1. Li₂O [Pnma], point defect P_{O}, 1 in 16: DFT (r2SCAN) total spin moment per cell 1 μ_B, maximum local spin moment 0.401 μ_B
2. Ti₃FePd₂Al₃ [P-62m]: r2SCAN + spin-orbit coupling magnetic anisotropy energy (MAE) -0.12 meV per magnetic atom, spin magnetization 0.14 T
3. ordered CdTe₀.₂S₀.₈ [I-4]: hybrid DFT (HSE06) computed band gap 1.91 eV [expt.: CdTe0.2S0.8 (alloy): optical gap = 2.0 eV (film, direct allowed transition, Tauc plot)]
4. HfZr5Zn4 [P4/mmm]: DFT (r2SCAN) second-order elastic constant C11 160 GPa, second-order elastic constant C12 77.7 GPa, second-order elastic constant C13 96.1 GPa, second-order elastic constant C33 136 GPa, second-order elastic constant C44 79.8 GPa, second-order elastic constant C66 58.6 GPa
5. Ba2Ge6Te7Se [Cm]: DFT (r2SCAN) (remark: doubtful: it includes the strain energy of another functional's geometry) excess enthalpy over a mechanical mixture of Pm BaGe₃Se₄ and Pm BaGe₃Te₄ 14.18 meV per atom
6. CdFe₂PaO₆ [P1]: r2SCAN+U magnetic moment 0.10 Bohr magnetons per atom
7. TmPt₂Si [Pnma]: DFT (r2SCAN) Im ε_inter at ħω = 3 eV 14, Im ε_inter at ħω = 5 eV 8.0
8. Y2I3 [C2/m]: r2SCAN+rVV10 electron band mass 1.20 m0
9. HfTa₅C₄ [C2/m]: DFT (r2SCAN) volume per atom 13.1 Å^3/atom
10. BaSrNi₄V₄O₁₆ [I-4c2]: hybrid DFT (HSE06) size of the largest magnetic moment inside any nickel atomic sphere 1.70 μ_B
11. hexagonal Pt₂B(0001) on a rock-salt NiO(100) substrate: r2SCAN+rVV10 with HSE06 band edges (remark: this method failed a lab check: a barrier's change between two metals on one substrate) electron injection barrier 2.83 eV, hole injection barrier 1.80 eV
12. Ti₃VCrN₅ [R3m], -1% biaxial strain in the (0001) plane: PET-OMat-S (machine-learned potential) volume per atom 9.2 Å^3/atom
13. SrCa₂Zn₂Si₂ [R-3m]: r2SCAN+rVV10 ρλ along the worst axis 78.1 ×10⁻¹⁶ Ω m²
14. melt-quenched amorphous Fe₀.₈Cr₀.₀₅B₀.₁₅: DFT (r2SCAN) (remark: a learned potential made the glass) vibrational specific heat (harmonic, T = 500 K) 0.486 J g⁻¹ K⁻¹, vibrational specific heat (harmonic, T = 600 K) 0.494 J g⁻¹ K⁻¹
15. C14H11GdN2O11 [P-1]: r2SCAN+rVV10 volume per atom 9.6 Å^3/atom
16. BaGe [Cmcm], n-type conduction: r2SCAN + spin-orbit coupling (remark: The undoped crystal's own electrons and holes change the coefficient by 10 μV/K or more up to 10²¹ per cm³ at 300 K, up to 10²¹ at 600 K and up to 10²¹ at 900 K, and the second set's often at heavier doping and lower temperature too. Those values hang on the overlap, and on giving electrons and holes the same relaxation time. r2SCAN can close a real gap. HSE06 gives these bands no gap) maximum power factor divided by relaxation time at 300 K 3.0 ×10¹⁰ W/(m K² s), maximum power factor divided by relaxation time at 600 K 12 ×10¹⁰ W/(m K² s), maximum power factor divided by relaxation time at 900 K 21 ×10¹⁰ W/(m K² s)